Simulation summary

r2SCAN run on Mg2Ni5GeB2 (space group P4/mbm, tetragonal) finished: nickel 3d occupation number per atom = 8.9, occupied Ni 3d band centre relative to EF = -2.52 eV, germanium 4s occupation number per atom = 1.5, occupied Ge 4s band centre relative to EF = -9.72 eV, germanium 4p occupation number per atom = 3.3, occupied Ge 4p band centre relative to EF = -4.42 eV